Calculated properties

We ran r²SCAN on LiMg2Ga (space group Fm-3m) and found that its states at the Fermi level per eV per atom of its element (Ga 4s) is 0.055 and its states at the Fermi level per eV per atom of its element (Ga 4p) is 0.37.
When Ag₂Au (space group Cmcm) is calculated with r²SCAN, the states at the Fermi level per eV per atom of its element (Ag 4d) is 0.044 and the states at the Fermi level per eV per atom of its element (Au 5d) is 0.067.
We ran r²SCAN on Ni₈AlAs₂ (space group Immm) and found that its states at the Fermi level per eV per atom of its element (Ni 3d) is 0.50, its states at the Fermi level per eV per atom of its element (Al 3p) is 0.21, its states at the Fermi level per eV per atom of its element (As 4s) is 0.039 and its states at the Fermi level per eV per atom of its element (As 4p) is 0.27.
We ran r²SCAN on La4CoPt (space group C2/c) and found that its states at the Fermi level per eV per atom of its element (La 5d) is 0.73, its states at the Fermi level per eV per atom of its element (La 4f) is 0.075, its states at the Fermi level per eV per atom of its element (Co 3d) is 0.31 and its states at the Fermi level per eV per atom of its element (Pt 5d) is 0.099.
When ZnCo₄S₈ (space group F-43m) is calculated with r²SCAN, the states at the Fermi level per eV per atom of its element (Zn 3d) is 0.068, the states at the Fermi level per eV per atom of its element (Co 3d) is 1.15 and the states at the Fermi level per eV per atom of its element (S 3p) is 0.83.
We ran r2SCAN+rVV10 on RuOI₂ (space group Immm) and found that its states at the Fermi level per eV per atom of its element (Ru 4d) is 0.17, its states at the Fermi level per eV per atom of its element (O 2p) is 0.024 and its states at the Fermi level per eV per atom of its element (I 5p) is 0.12.
When V₄AlSn (space group P4/mmm) is calculated with r²SCAN, the states at the Fermi level per eV per atom of its element (V 3d) is 1.25, the states at the Fermi level per eV per atom of its element (Al 3p) is 0.10, the states at the Fermi level per eV per atom of its element (Sn 5s) is 0.055 and the states at the Fermi level per eV per atom of its element (Sn 5p) is 0.085.
When copper diselenide (CuSe₂) (space group C2/m) is calculated with r²SCAN, the states at the Fermi level per eV per atom of its element (Cu 3d) is 0.37 and the states at the Fermi level per eV per atom of its element (Se 4p) is 0.51.
When TiNbPtAl (space group Pmmm) is calculated with r²SCAN, the states at the Fermi level per eV per atom of its element (Ti 3d) is 0.79, the states at the Fermi level per eV per atom of its element (Nb 4d) is 0.96, the states at the Fermi level per eV per atom of its element (Pt 5d) is 0.33 and the states at the Fermi level per eV per atom of its element (Al 3p) is 0.21.
We ran r²SCAN on Ti₆MnIn₂ (space group P-62m) and found that its states at the Fermi level per eV per atom of its element (Ti 3d) is 0.42, its states at the Fermi level per eV per atom of its element (Mn 3d) is 0.11, its states at the Fermi level per eV per atom of its element (In 5s) is 0.008 and its states at the Fermi level per eV per atom of its element (In 5p) is 0.088.
We ran r²SCAN on Y₂MgRuC (space group P4/mmm) and found that its states at the Fermi level per eV per atom of its element (Y 4d) is 0.40, its states at the Fermi level per eV per atom of its element (Ru 4d) is 0.26 and its states at the Fermi level per eV per atom of its element (C 2p) is 0.060.
We ran r²SCAN on Ca₃Cu₂Ga₇ (space group R-3m) and found that its states at the Fermi level per eV per atom of its element (Ca 3d) is 0.34, its states at the Fermi level per eV per atom of its element (Cu 3d) is 0.079, its states at the Fermi level per eV per atom of its element (Ga 4s) is 0.060 and its states at the Fermi level per eV per atom of its element (Ga 4p) is 0.30.
We ran r²SCAN on VFeIr₆ (space group P4/mmm) and found that its states at the Fermi level per eV per atom of its element (V 3d) is 0.84, its states at the Fermi level per eV per atom of its element (Fe 3d) is 0.67 and its states at the Fermi level per eV per atom of its element (Ir 5d) is 0.77.
When MnRuSn₄ (space group I4/mcm) is calculated with r²SCAN, the states at the Fermi level per eV per atom of its element (Mn 3d) is 0.11, the states at the Fermi level per eV per atom of its element (Ru 4d) is 0.19, the states at the Fermi level per eV per atom of its element (Sn 5s) is 0.031 and the states at the Fermi level per eV per atom of its element (Sn 5p) is 0.049.
When ZrTi₅Al₃ (space group P6₃/mcm) is calculated with r²SCAN, the states at the Fermi level per eV per atom of its element (Zr 4d) is 0.90, the states at the Fermi level per eV per atom of its element (Ti 3d) is 1.41 and the states at the Fermi level per eV per atom of its element (Al 3p) is 0.19.
When BaCaMgAl (space group F-43m) is calculated with r²SCAN, the states at the Fermi level per eV per atom of its element (Ba 5d) is 0.76, the states at the Fermi level per eV per atom of its element (Ca 3d) is 0.56 and the states at the Fermi level per eV per atom of its element (Al 3p) is 1.23.
When Sr₃Zn₂Al₂ (space group Pbcm) is calculated with r²SCAN, the states at the Fermi level per eV per atom of its element (Sr 4d) is 0.38, the states at the Fermi level per eV per atom of its element (Zn 3d) is 0.006 and the states at the Fermi level per eV per atom of its element (Al 3p) is 0.45.
When LaPdPt2Si2 (space group P-3m1) is calculated with r²SCAN, the states at the Fermi level per eV per atom of its element (La 5d) is 0.54, the states at the Fermi level per eV per atom of its element (La 4f) is 0.050, the states at the Fermi level per eV per atom of its element (Pd 4d) is 0.28, the states at the Fermi level per eV per atom of its element (Pt 5d) is 0.28 and the states at the Fermi level per eV per atom of its element (Si 3p) is 0.28.
We ran r²SCAN on HfMoAl₆ (space group P4/mmm) and found that its states at the Fermi level per eV per atom of its element (Hf 5d) is 0.72, its states at the Fermi level per eV per atom of its element (Mo 4d) is 0.77 and its states at the Fermi level per eV per atom of its element (Al 3p) is 0.12.
When MgZr₃Zn₄ (space group I4/mmm) is calculated with r²SCAN, the states at the Fermi level per eV per atom of its element (Zr 4d) is 0.71 and the states at the Fermi level per eV per atom of its element (Zn 3d) is 0.009.
When TiV₆Mn₂ (space group C2/m) is calculated with r²SCAN, the states at the Fermi level per eV per atom of its element (Ti 3d) is 0.60, the states at the Fermi level per eV per atom of its element (V 3d) is 0.92 and the states at the Fermi level per eV per atom of its element (Mn 3d) is 0.42.
We ran r²SCAN on Sc2AuGa (space group Fm-3m) and found that its states at the Fermi level per eV per atom of its element (Sc 3d) is 0.69, its states at the Fermi level per eV per atom of its element (Au 5d) is 0.12, its states at the Fermi level per eV per atom of its element (Ga 4s) is 0.023 and its states at the Fermi level per eV per atom of its element (Ga 4p) is 0.20.
We ran r²SCAN on Zr6MoAg (space group I4/mmm) and found that its states at the Fermi level per eV per atom of its element (Zr 4d) is 0.95, its states at the Fermi level per eV per atom of its element (Mo 4d) is 0.93 and its states at the Fermi level per eV per atom of its element (Ag 4d) is 0.080.
We ran r²SCAN on La₂Pt₄B (space group P2₁/m) and found that its states at the Fermi level per eV per atom of its element (La 5d) is 0.41, its states at the Fermi level per eV per atom of its element (La 4f) is 0.050, its states at the Fermi level per eV per atom of its element (Pt 5d) is 0.14 and its states at the Fermi level per eV per atom of its element (B 2p) is 0.30.